## SnPt₂GeSe₂ (space group P2₁), -4.5% equibiaxial strain in (001)
MACE-MPA-0 (machine-learned potential) results
V/N: 19 Å^3/atom

## (010) Ag₂ClBr surface (space group Fmm2), t_film = 11.8 Å
LAK results
CBM depth below vacuum: 4.2 eV

## Bi₃Sb₂Te₂ (space group C2/m)
r²SCAN+rVV10 results
lightness (L*): 81
a* value: 1
CIELAB b*: 0.00
C* value in CIELAB color space: 1

## V2H (space group C2/m)
DFT-r2SCAN results
net magnetic moment μ: 0.0 μB/atom

## C₁₆H₁₄O₅ (space group P2₁)
r²SCAN+rVV10 results
V/N: 10 Å^3/atom

## Zn₇Mg (space group Fm3̄m)
DFT-r2SCAN results
mean Bader charge on magnesium atoms: 1.57 e
mean Bader charge on zinc atoms: -0.22 e

## GdRb₂F₆ (space group P6̄2m)
DFT-r2SCAN results
ε″ (interband, 0.5 eV): 7.1
ε″ (interband, 0.75 eV): 4.1
ε″ (interband, 1 eV): 2.1
ε″ (interband, 1.25 eV): 0.94
ε″ (interband, 1.5 eV): 0.10
ε″ (interband, 2 eV): 0.03

## FePd4Au3 (space group P4/mmm)
r²SCAN with spin–orbit coupling results
magnetic anisotropy constant K: -0.98 MJ/m³
magnetic anisotropy energy (MAE): -0.76 meV per magnetic atom
spin magnetization μ₀M: 0.36 T

## Rb2MnBr4 (space group Fmmm), -1% uniaxial strain along [001]
DFT-r2SCAN results
length of lattice vector a: 7.557 angstrom
unit cell dimension b: 7.565 angstrom
cell length c: 16.82 angstrom
theoretical density: 3.768 g/cm3
average nearest-neighbor distance: 2.874 angstrom
smallest first-neighbour distance of bromine: 2.659 angstrom

## Al₄RuCo₃ (space group P4/mmm)
DFT-r2SCAN results
free-carrier plasma frequency: 3.93 eV
root mean square (RMS) electron velocity on the Fermi surface: 5.37 ×10⁵ m/s
ρ0λ product: 18.2 ×10⁻¹⁶ Ω m²
minimum plasma energy ħω_p: 3.82 eV
maximum plasma frequency: 3.98 eV
ρλ product along the best axis: 17.4 ×10⁻¹⁶ Ω m²

## NaNiZr2F11 (space group C2/m)
r²SCAN+U results
formation energy relative to the convex hull: 8 meV per atom
theoretical density: 3.72 g/cm3

## Sr2ZnSbP (space group Cmc21)
r²SCAN+rVV10 results
formation energy relative to the convex hull: 0.0 meV per atom
energy of cohesion: 3.45 eV per atom
theoretical density: 4.54 g/cm3
formation enthalpy with spin-orbit coupling: -1.070 eV per atom

## Sc₃CO₂ (space group Immm)
DFT-r2SCAN results
E_f: -2.6 eV per atom

## bismuth telluride (space group C2/m)
r²SCAN+rVV10 results
energy per unit area required to peel a layer from the bulk: 24.2 meV Å⁻²
exfoliation energy: 112 meV per atom
ionisation energy of the monolayer: 5.44 eV

## WCa₂K₃O₆ (space group C2/m)
r²SCAN+U results
electron effective mass m*: 2.60 m₀

## Sc₂Tl₂TeS₆ (space group C2/m)
r²SCAN+rVV10 results
calculated VBM–CBM gap: 1.5 eV

## Ti4CoP (space group I422)
PET-OMat-S (machine-learned potential) results
compression modulus: 136 GPa

## Ga₄Zn₃NiLa₂ (space group P4̄m2)
DFT-r2SCAN results
real dielectric function ε1(633 nm): -3.3
absorptive part ε2 of the complex permittivity for 633 nm light: 20

## SrAu9Bi2 (space group R-3m)
DFT-r2SCAN results
lightness (L*): 79
a* value: -1
CIELAB b*: 3
C* value in CIELAB color space: 3

## CoYb₂RaO₅ (space group Immm)
r²SCAN+U results
mean Bader charge on radium atoms: 1.57 e
mean Bader charge on ytterbium atoms: 2.10 e
mean Bader charge on cobalt atoms: 1.32 e
mean Bader charge on oxygen atoms: -1.42 e

## FeMn₃Se₆ (space group R3)
DFT-HSE06 results
calculated spin-resolved band gap (one channel): 2.27 eV

## Ti₂SiC MAX phase, spin-orbit: if heavy
DFT-r2SCAN results
ρel-ph (T = 300 K, lowest-resistivity direction): 16.99 μΩ·cm
electrical resistivity anisotropy ratio (max/min): 1.12
ρph(77 K) from Ziman's formula (r2SCAN, with any SOC correction): 1.91 μΩ·cm
r2SCAN phonon-limited temperature coefficient of resistivity α at room temperature with any correction for spin-orbit coupling: 0.413 % per K
r2SCAN Drude scattering time τ of electrons at room temperature, including any SOC correction: 12.3 fs
unscreened free-carrier plasma energy (r2SCAN meta-GGA, any SOC correction included): 4.74 eV

## TaMoRhPt (space group Pmmm)
DFT-r2SCAN results
Vzz at the Rh nucleus: -2.15 ×10²¹ V/m²

## antimony thiophosphate (space group P1̄), V_S, 2i site at (0.2, 0.87, 0.75)
r²SCAN+rVV10 with HSE06 band edges results
remark: further charges may be stable
(0/2+) CTL above the VBM: 0.63 eV
(0/2+) CTL below the CBM: 2.12 eV
acceptor ionization energy (1-/0): 2.08 eV
(1-/0) CTL below the CBM: 0.66 eV
(2-/1-) CTL above the VBM: 2.49 eV
(2-/1-) CTL below the CBM: 0.26 eV